formula  theory  remark  result
C(001) (diamond structure) with a CuZn(110) overlayer  r2SCAN+rVV10  this method failed its lab check  interface separation energy 3.11 J m⁻²; adhesion energy Wad (capped at twice the metal's surface energy) 3.11 J m⁻²; wetting angle θ 22 °
tetragonal ZnGeP₂(100) on hexagonal Na₃Sb(101̄1)  r2SCAN+rVV10  -  work of separation per unit area 0.826 J m⁻²; shortest distance across the interface 2.57 Å; interface dipole 2.12 eV
cubic KBr(100) on rhombohedral AgInO₂(011̄2)  r2SCAN+rVV10  -  work of separation per unit area 0.470 J m⁻²; shortest distance across the interface 2.85 Å; interface dipole -1.00 eV
Ta-terminated Ta₂N(101̄1) (ε-Fe2N type) with a W(110) overlayer  r2SCAN+rVV10  -  interface separation energy 5.07 J m⁻²; adhesion energy Wad (capped at twice the metal's surface energy) 5.07 J m⁻²; wetting angle θ 73 °; interface distance d_int 1.92 Å
Pmc21 ScAlN2(010) [wurtzite (10-10)] on P63/m Ba4Ta2O9(10-10)  r2SCAN+rVV10  -  work of separation per unit area 0.850 J m⁻²; shortest distance across the interface 2.06 Å; interface dipole 0.811 eV
P63/mmc Co(0001) on Pm-3n W(111)  r2SCAN+rVV10  -  work of separation per unit area 4.94 J m⁻²; shortest distance across the interface 2.42 Å; ΔΦ (Co relative to W) 0.754 eV
Ca(111) on YF3(010) (β-YF3 structure)  r2SCAN+rVV10  this method failed its lab check  interface separation energy 0.61 J m⁻²; adhesion energy Wad (capped at twice the metal's surface energy) 0.61 J m⁻²; wetting angle θ 85 °
face-centered cubic Pt(111) on orthorhombic Si₂N₂O(110), lattice match 4  r2SCAN+rVV10  this method failed a lab check: work of separation  work of separation per unit area 2.01 J m⁻²
tetragonal TaMoN(001) on tetragonal SrAu₂O₄(101)  r2SCAN+rVV10  this method failed a lab check: work of separation  work of separation per unit area 2.77 J m⁻²